First-principles data

r2SCAN gives SrAu4GaAl8 (P4mm) an energy above the convex hull of 0.0 meV/atom, a cohesion energy of 3.89 eV per atom, a DOS(EF) of 0.30 per eV per atom, a band value of the electronic specific heat coefficient of 9.9 mJ/(mol K²), a crystal density of 7.22 g/cc and a formation energy per atom including spin-orbit coupling of -0.568 eV per atom.